Task: estimate the r2SCAN meta-GGA result for K2Tl2SnO6 (space group C2/m).
Answer: conventional cell volume (Z = 2) 360.6 Å³

Q: What does GGA-PBEsol give for PtV (space group P4/mmm)?
A: The conventional cell volume (2 atoms) is 27.67 Å³.

Q: What does MACE-MPA-0 (machine-learned potential) give for SrCaCd4Sb4 (space group No. 164)?
A: The conventional cell volume is 305.4 Å³, the number of formula units Z is 1 and the volume per atom is 30.54 Å³.

Task: estimate the HSE06 hybrid DFT result for Ca2Cu2Ga (space group No. 12).
Answer: conventional cell volume (10 atoms) 213.3 Å³

Q: What does r2SCAN meta-GGA give for Sc2SbSe (space group No. 55)?
A: The conventional cell volume (16 atoms) is 374.6 Å³ and the volume per atom is 23.41 Å³.

Task: estimate the GGA-PBEsol result for V3Cr2Ga (space group No. 164).
Answer: conventional cell volume 74.64 Å³, number of formula units Z 1 and volume per atom 12.44 Å³

Task: estimate the PET-OMat-S (machine-learned potential) result for Lu4FeZn3 (space group No. 123).
Answer: conventional cell volume (8 atoms) 162.4 Å³

Task: estimate the r2SCANh result for KSi2P3 (space group No. 15).
Answer: conventional cell volume 2167 Å³, number of atoms in the cell 96 and volume per atom 22.57 Å³

Q: What does HSE06 hybrid DFT give for Li2MnO2 (space group No. 71)?
A: The conventional cell volume is 97.80 Å³ and the number of formula units Z is 2.

Task: estimate the MACE-MPA-0 (machine-learned potential) result for Sn2SiGeO8 (space group No. 47).
Answer: conventional cell volume 129.6 Å³, number of atoms in the cell 12 and volume per atom 10.80 Å³

Task: estimate the SevenNet-0 (machine-learned potential) result for Ti3Ru4Sb (space group No. 166).
Answer: conventional cell volume (hexagonal axes, 24 atoms) 363.2 Å³

Q: What does PET-OMat-S (machine-learned potential) give for ZrO2 (space group No. 137)?
A: The conventional cell volume (6 atoms) is 69.35 Å³.

Q: What does CAM-B3LYP give for Zn2SiO4 (space group No. 65)?
A: The conventional cell volume (Z = 2) is 135.5 Å³.

Q: What does r2SCAN+rVV10 give for C18H16O3 (space group No. 4)?
A: The conventional cell volume (74 atoms) is 661.6 Å³.

Q: What does GGA-PBEsol give for MoPt (space group No. 123)?
A: The conventional cell volume (Z = 1) is 29.80 Å³.

Q: What does r2SCAN meta-GGA give for Ag2CuAl (space group No. 8)?
A: The conventional cell volume is 121.0 Å³ and the number of formula units Z is 2.

Task: estimate the r2SCAN meta-GGA result for CdInAlO4 (space group No. 74).
Answer: conventional cell volume 338.4 Å³ and number of atoms in the cell 28

Q: What does r2SCAN meta-GGA give for LuMn2O5 (space group No. 55)?
A: The conventional cell volume (32 atoms) is 338.2 Å³ and the volume per atom is 10.57 Å³.

Task: estimate the r2SCAN meta-GGA result for CuBiZrS4 (space group No. 74).
Answer: conventional cell volume 624.8 Å³ and number of atoms in the cell 28

Task: estimate the r2SCAN meta-GGA result for BaLaPd2 (space group No. 38).
Answer: conventional cell volume 227.5 Å³ and number of atoms in the cell 8

Task: estimate the r2SCAN meta-GGA result for BaPdBr6 (space group No. 148).
Answer: conventional cell volume (hexagonal axes) 729.6 Å³, number of atoms in the cell 24 and volume per atom 30.40 Å³

Task: estimate the r2SCANh result for cubic Laves phase YAl2.
Answer: conventional cell volume (Z = 8) 483.6 Å³

Task: estimate the r2SCAN meta-GGA result for Ga2Si2O7 (space group No. 15).
Answer: conventional cell volume 486.2 Å³ and number of formula units Z 4

Task: estimate the r2SCAN+U result for MnRe2O6 (space group No. 12).
Answer: conventional cell volume 203.4 Å³, number of formula units Z 2 and volume per atom 11.30 Å³

Task: estimate the HSE06 hybrid DFT result for ZrWSn2Se3S5 (space group No. 1).
Answer: conventional cell volume (Z = 1) 298.6 Å³ and volume per atom 24.89 Å³

Q: What does r2SCAN+SOC give for SrRh4P3 (space group No. 123)?
A: The conventional cell volume (8 atoms) is 133.1 Å³ and the volume per atom is 16.64 Å³.

Task: estimate the GGA-PBE result for LiTa2W2B5 (space group No. 63).
Answer: conventional cell volume 423.6 Å³ and number of formula units Z 4

Task: estimate the HSE06 hybrid DFT result for NaCaLuF6 (space group No. 143).
Answer: conventional cell volume (9 atoms) 109.0 Å³

Task: estimate the GGA-PBEsol result for Be2Zn4S2TeSe3 (space group No. 5).
Answer: conventional cell volume (24 atoms) 485.1 Å³ and volume per atom 20.21 Å³

Task: estimate the r2SCAN meta-GGA result for VBO4 (space group I41/amd).
Answer: conventional cell volume (Z = 4) 190.1 Å³

Task: estimate the r2SCAN+rVV10 result for CoTi2Te5 (space group P-3m1).
Answer: conventional cell volume 2046 Å³ and number of formula units Z 10

Q: What does r2SCAN0 give for Pd8Pt7OsF48 (space group No. 148)?
A: The conventional cell volume (hexagonal axes, 192 atoms) is 2523 Å³ and the volume per atom is 13.14 Å³.